DFT results

We ran r²SCAN on Li2S (space group Pnma) and found that its bulk elastic modulus is 42 GPa. In experiments on Li2S (Pnma), the bulk modulus is 137 GPa (anti-PbCl2 type). When Zr5Mn4Al (space group Pmmm) is calculated with r²SCAN, the magnetic moment is 0.00 μB/atom. When glaserite-type Na3Fe(PO4)2 is calculated with HSE06, the maximum magnitude of the atomic-sphere moment μ(Fe) is 4.10 μ_B. When RbHoTe4 (space group P4/nbm) is calculated with HSE06, the 300 K lattice thermal conductivity (LTC) along a from the Peierls–Boltzmann equation using HSE06 is 1.50 W m⁻¹ K⁻¹, the lattice thermal conductivity κb at 300 K from HSE06 BTE calculations is 1.50 W m⁻¹ K⁻¹, the lattice thermal conductivity along the c axis at 300 K (BTE, HSE06) is 0.41 W m⁻¹ K⁻¹, the thermal-conductivity-weighted median phonon mean free path at 300 K from HSE06 BTE calculations is 18.5 nm, the average lattice thermal conductivity without isotope scattering at 300 K from the Boltzmann transport equation using HSE06 is 1.15 W m⁻¹ K⁻¹ and the relative contribution of four-phonon processes to the scattering of heat-carrying modes at 300 K, from the Boltzmann transport equation with HSE06 is 8.0 %. When LaCu2Ga (space group P63/mmc) is calculated with LAK, the calculated E_gap is 0.00 eV. When Li2C2 (space group Immm) is calculated with r²SCAN, the density ρ is 1.35 g/cm3, the decomposition energy ΔEd (compound minus competing phases) is 11 meV/atom and the cohesive energy is 4.67 eV/atom. Measurements on it find a density of 1.3 g/cm³ (orthorhombic). We ran r2SCAN+U on Y3MoO6 (space group R-3) (remark: without scattering by spins) and found that its a-axis lattice thermal conductivity κ_lat at 300 K (r2SCAN+U, phonon BTE) is 16.37 W m⁻¹ K⁻¹, its b-axis κL at 300 K from the phonon BTE with r2SCAN+U is 16.37 W m⁻¹ K⁻¹, its κL along c at 300 K (r2SCAN+U, phonon BTE) is 13.84 W m⁻¹ K⁻¹, its largest eigenvalue of κ_lat (r2SCAN+U, phonon BTE, T = 300 K) is 16.37 W m⁻¹ K⁻¹ and its average κL at 300 K without isotope scattering (r2SCAN+U, phonon BTE) is 15.63 W m⁻¹ K⁻¹. When Y6Al2CO (space group Fm-3m) is calculated with r²SCAN, the electric field gradient Vzz at Y is -13.0 ×10²¹ V/m², the quadrupole asymmetry parameter for yttrium is 0.00, the electric field gradient Vzz at Al is 0.00 ×10²¹ V/m², the electric field gradient Vzz at C is 0.00 ×10²¹ V/m² and the electric field gradient Vzz at O is 0.00 ×10²¹ V/m². We ran r2SCAN+rVV10 on the (1 0 0) facet of Cd3Zn5Br16 (space group C2) and found that its surface energy γ is 0.25 J/m^2. When NiTi(PO4)2 (space group P21/m) is calculated with r2SCAN+U, the me* along a is 9.2 m_0, the me*[010] is 11 m_0 and the me* (⊥ ab) is 30 m_0. We ran r²SCAN on Sr3Zn4Sn4 (space group Immm) and found that its nearest-neighbour Zn–Sn distance is 2.60 Å, its nearest-neighbour Sr–Sn distance is 3.48 Å and its nearest-neighbour Sr–Zn distance is 3.51 Å. When BaAu2AsSe4 (space group I222) is calculated with r2SCAN+rVV10, the plasma frequency is 1.69 eV, the root-mean-square Fermi velocity is 2.64 ×10⁵ m/s, the ρλ is 48.5 ×10⁻¹⁶ Ω m², the smallest intraband plasma frequency is 1.41 eV, the maximum plasma frequency is 2.02 eV and the ρλ along the most favorable axis is 33.1 ×10⁻¹⁶ Ω m². When C16H30Cl4N4O2U (space group P-1) is calculated with r2SCAN+rVV10, the calculated direct gap Eg,dir with spin-orbit coupling included is 2.34 eV. When Mg9In2Ga (space group P4/mmm) is calculated with r²SCAN, the reflectivity (450 nm) is 82 %, the reflectivity (550 nm) is 80 %, the reflectivity (633 nm) is 84 % and the reflectivity (650 nm) is 84 %. When Ba2Zn4Ga3Al (space group P-4m2) is calculated with r²SCAN, the calculated E_gap is 0.00 eV. When Li2SrMgCl6 (space group R3) is calculated with r2SCAN shifted to the HSE06 gap, the index of refraction at 589 nm for light polarized perpendicular to the c-axis is 1.71 and the RI at 589 nm (along c) is 1.70. We ran r²SCAN on CaMgO2 (space group R-3m) and found that its density ρ is 3.48 g/cm3, its decomposition energy ΔEd (compound minus competing phases) is 93 meV/atom and its cohesive energy is 5.37 eV/atom. When Sc4CoAu2Ga (space group R-3m) is calculated with PET-OMat-S (machine-learned potential), the formation enthalpy is -0.62 eV/atom. We ran r2SCAN+U on CoIrF6 (space group R-3) and found that its rms displacement of Co along c at 298 K is 0.090 Å, its root mean square atomic displacement (Co, ⊥ c, 298 K) is 0.091 Å, its rms displacement of Ir along c at 298 K is 0.077 Å, its root mean square atomic displacement (Ir, ⊥ c, 298 K) is 0.083 Å, its rms displacement of F along c at 298 K is 0.118 Å and its root mean square atomic displacement (F, ⊥ c, 298 K) is 0.113 Å. We ran r2SCAN+rVV10 with HSE06 band edges on the V_Ba defect in Ba4Bi2O (space group I4mm) (on the 4b lattice site at 0, 0.5, 0.16) (remark: further charges may be stable) and found that its (-1/-2) defect level above the top of the valence band is 0.09 eV and its (-1/-2) defect level below the bottom of the conduction band is 0.98 eV. We ran PET-OMAD-S (machine-learned potential) on RbKNaAs (space group P63mc) (in the unit cell of RbKNaSb) (remark: without LO-TO splitting) and found that its highest phonon wavenumber at q = 0 (without LO–TO splitting) is 123 cm-1. We ran HSE06 on the Eu_Pb defect in Pb2B2O5 (space group P1) (position 1a, x/a = 0.66, y/b = 0.47, z/c = 0.66) and found that its (+1/0) defect level above the top of the valence band is 1.70 eV and its (+1/0) defect level below the bottom of the conduction band is 2.06 eV. When NaInSe2 (space group R-3m) is calculated with r²SCAN, the density ρ is 5.12 g/cm3, the decomposition energy ΔEd (compound minus competing phases) is -45 meV/atom and the cohesive energy is 3.15 eV/atom. When Zr6PdPt (space group I4/mmm) is calculated with r²SCAN, the unscreened plasma energy of the conduction electrons is 3.61 eV, the lowest unscreened intraband plasma energy over electric-field directions is 3.14 eV, the position of the lowest plasmon resonance is 15.79 eV, the Q_LSP (−ε′/ε″) at 633 nm is 0.49, the solar energy absorption of an opaque layer is 35 % and the luminous transmittance of a 10 nm thick film is 22 %. When Y2TeS (space group R3m) is calculated with r²SCAN, the V/N is 25.0 Å³ per atom. When Sr2TaNbO7 (space group Cm) (-1.5% (001) biaxial strain) is calculated with r²SCAN, the lattice parameter along the a axis is 6.794 Å, the lattice parameter b is 10.16 Å, the length of lattice vector c is 5.749 Å, the density ρ is 4.795 g/cm3, the mean nearest-neighbour distance is 1.963 Å and the smallest first-neighbour distance of strontium is 2.415 Å. We ran r2SCAN+rVV10 on Pb3SnS4 (space group Amm2) and found that its maximum distance from Pb to its first-shell neighbors is 2.987 Å. We ran r²SCAN on TlIn3F10 (space group Pmma) and found that its nearest-neighbour In–F distance is 2.08 Å and its nearest-neighbour Tl–F distance is 2.67 Å. When the Si_B defect in SrB2O4 (space group Pbcn) is calculated with r2SCAN with HSE06 band edges, the no-phonon line energy for hole trapping by the defect in charge state -1 is 4.29 eV, the relaxation energy for hole capture in charge state -1 is 2.15 eV, the mean phonon energy ħω for hole capture at q = -1 is 74 meV, the crossing-point barrier for nonradiative multiphonon hole capture by the center in charge state -1 is 0.53 eV, the PL band maximum ħω_max for radiative capture of a VBM hole in charge state -1 is 2.14 eV and the emission FWHM at 300 K for hole capture in charge state -1 is 1.00 eV. We ran r2SCAN+rVV10 on FrRbNaSb (space group P-3m1) and found that its V/N is 43.8 Å³ per atom. We ran PBE0 on InAlN2 (space group Pmc21) and found that its calculated E_gap is 3.20 eV. Experiment gives Al0.5In0.5N (alloy, wurtzite, P63mc) an optical gap of 2.56 eV (film, sputtered on sapphire, degenerate n-type 10^20-10^21 cm-3, Burstein-Moss shifted). When Cu2CdSiSeS3 (space group Cm) is calculated with r2SCAN+rVV10, the calculated Eg (direct) is 1.27 eV.